When Fe on Cd's site in HgCd2S3 (Cmc21) is calculated with r2SCAN+rVV10 with HSE06 band edges (remark: further charges may be stable), the zero phonon line (hole capture at charge 0) is 1.06 eV, the relaxation energy (hole capture at charge 0) is 0.24 eV, the mean phonon energy (hole capture at charge 0) is 30 meV, the lower bound on the Huang Rhys factor (hole capture at charge 0) is 7.9, the classical barrier to nonradiative capture (hole capture at charge 0) is 0.70 eV and the emission peak if radiative (hole capture at charge 0) is 0.82 eV.
We ran r2SCAN with HSE06 band edges on a Li_{i} center in Mo2O11P2 (Pnma) (remark: further charges may be stable) and found that its zero phonon line (hole capture at charge 0) is 3.01 eV, its relaxation energy (hole capture at charge 0) is 0.95 eV, its mean phonon energy (hole capture at charge 0) is 94 meV, its classical barrier to nonradiative capture (hole capture at charge 0) is 1.12 eV, its emission peak if radiative (hole capture at charge 0) is 2.06 eV and its emission width at 300 K (hole capture at charge 0) is 0.72 eV.
We ran r2SCAN with HSE06 band edges on an O_{i} center in calcium monoaluminate (CaAl2O4) (P21/m) (remark: further charges may be stable) and found that its zero phonon line (hole capture at charge -2) is 3.82 eV, its relaxation energy (hole capture at charge -2) is 1.34 eV, its mean phonon energy (hole capture at charge -2) is 64 meV, its lower bound on the Huang Rhys factor (hole capture at charge -2) is 21.0, its classical barrier to nonradiative capture (hole capture at charge -2) is 1.14 eV and its emission peak if radiative (hole capture at charge -2) is 2.48 eV.
We ran r2SCAN+rVV10 with HSE06 band edges on a v_{Cd} center in AlCdAgTe3 (Cm) (remark: further charges may be stable) and found that its zero phonon line (electron capture at charge -1) is 0.90 eV, its relaxation energy (electron capture at charge -1) is 0.08 eV, its emission peak if radiative (electron capture at charge -1) is 0.82 eV and its emission width at 300 K (electron capture at charge -1) is 0.15 eV.
When Al on Sn's site in K3Na2SnP3 (Cmce) is calculated with r2SCAN+rVV10 with HSE06 band edges (remark: further charges may be stable), the zero phonon line (electron capture at charge 0) is 1.00 eV, the relaxation energy (electron capture at charge 0) is 0.34 eV, the mean phonon energy (electron capture at charge 0) is 27 meV, the lower bound on the Huang Rhys factor (electron capture at charge 0) is 12.8, the classical barrier to nonradiative capture (electron capture at charge 0) is 0.32 eV and the emission peak if radiative (electron capture at charge 0) is 0.66 eV.
We ran r2SCAN with HSE06 band edges on Al on Ti's site in Ba2TiO4 (P21/c) (remark: further charges may be stable) and found that its zero phonon line (electron capture at charge 0) is 4.44 eV, its relaxation energy (electron capture at charge 0) is 1.17 eV, its mean phonon energy (electron capture at charge 0) is 46 meV, its lower bound on the Huang Rhys factor (electron capture at charge 0) is 25.3 and its emission peak if radiative (electron capture at charge 0) is 3.27 eV.
When a v_{Ge} center in trigermanium tetranitride (Ge3N4) (P31c) (Wyckoff 6c, x = 0.09, y = 0.83, z = 0.3) is calculated with r2SCAN with HSE06 band edges (remark: further charges may be stable), the zero phonon line (hole capture at charge -1) is 2.65 eV, the relaxation energy (hole capture at charge -1) is 1.01 eV, the emission peak if radiative (hole capture at charge -1) is 1.63 eV and the emission width at 300 K (hole capture at charge -1) is 0.67 eV.
We ran r2SCAN with HSE06 band edges on a F_{S} center in SnBeAg2S4 (I-4) and found that its zero phonon line (hole capture at charge -1) is 1.04 eV, its relaxation energy (hole capture at charge -1) is 0.28 eV, its mean phonon energy (hole capture at charge -1) is 28 meV, its classical barrier to nonradiative capture (hole capture at charge -1) is 0.53 eV, its emission peak if radiative (hole capture at charge -1) is 0.77 eV and its emission width at 300 K (hole capture at charge -1) is 0.29 eV.
We ran r2SCAN with HSE06 band edges on an O_{i} center in MgBaO2 (Cmcm) (remark: further charges may be stable) and found that its zero phonon line (hole capture at charge -1) is 2.74 eV and its classical barrier to nonradiative capture (hole capture at charge -1) is 0.06 eV.
We ran DFT-HSE06 on Zn vacancy in Zn4SeS3 (P-43m) (remark: further charges may be stable) and found that its zero phonon line (electron capture at charge -1) is 2.06 eV, its relaxation energy (electron capture at charge -1) is 0.38 eV, its mean phonon energy (electron capture at charge -1) is 24 meV, its lower bound on the Huang Rhys factor (electron capture at charge -1) is 15.7, its classical barrier to nonradiative capture (electron capture at charge -1) is 1.88 eV and its emission peak if radiative (electron capture at charge -1) is 1.68 eV.
When a P_{Si} center in magnesium metasilicate ilmenite is calculated with r2SCAN with HSE06 band edges, the zero phonon line (hole capture at charge -1) is 5.72 eV, the relaxation energy (hole capture at charge -1) is 1.80 eV, the mean phonon energy (hole capture at charge -1) is 79 meV, the lower bound on the Huang Rhys factor (hole capture at charge -1) is 22.8, the classical barrier to nonradiative capture (hole capture at charge -1) is 2.13 eV and the emission peak if radiative (hole capture at charge -1) is 3.92 eV.
When an O_{N} center in β-strontium carbodiimide is calculated with r2SCAN with HSE06 band edges, the zero phonon line (hole capture at charge 0) is 2.99 eV, the relaxation energy (hole capture at charge 0) is 2.40 eV, the mean phonon energy (hole capture at charge 0) is 81 meV, the lower bound on the Huang Rhys factor (hole capture at charge 0) is 29.8 and the classical barrier to nonradiative capture (hole capture at charge 0) is 0.04 eV.
We ran r2SCAN with HSE06 band edges on Mg on Al's site in LiAlSi2O6 (C2/c) (remark: further charges may be stable) and found that its zero phonon line (electron capture at charge 0) is 5.64 eV, its relaxation energy (electron capture at charge 0) is 1.56 eV, its mean phonon energy (electron capture at charge 0) is 83 meV, its lower bound on the Huang Rhys factor (electron capture at charge 0) is 18.7, its classical barrier to nonradiative capture (electron capture at charge 0) is 2.65 eV and its emission peak if radiative (electron capture at charge 0) is 4.07 eV.
When Ti on Ta's site in CaTa2O(P4O13)(P2O7) (C2/m) (site 4g at 0 0.24 0) is calculated with r2SCAN with HSE06 band edges (remark: further charges may be stable), the zero phonon line (electron capture at charge 0) is 3.03 eV, the relaxation energy (electron capture at charge 0) is 1.37 eV, the mean phonon energy (electron capture at charge 0) is 92 meV, the lower bound on the Huang Rhys factor (electron capture at charge 0) is 15.0, the classical barrier to nonradiative capture (electron capture at charge 0) is 0.50 eV and the emission peak if radiative (electron capture at charge 0) is 1.66 eV.
We ran r2SCAN with HSE06 band edges on a H_{i} center in monoclinic yttrium orthoniobate (remark: further charges may be stable) and found that its zero phonon line (hole capture at charge -1) is 3.78 eV, its relaxation energy (hole capture at charge -1) is 2.45 eV, its emission peak if radiative (hole capture at charge -1) is 1.33 eV and its emission width at 300 K (hole capture at charge -1) is 0.94 eV.
When a v_{F} center in Ho3LiGe2O8F2 (C2/c) is calculated with r2SCAN with HSE06 band edges (remark: further charges may be stable), the zero phonon line (hole capture at charge 0) is 4.90 eV, the mean phonon energy (hole capture at charge 0) is 47 meV and the emission peak if radiative (hole capture at charge 0) is 3.67 eV.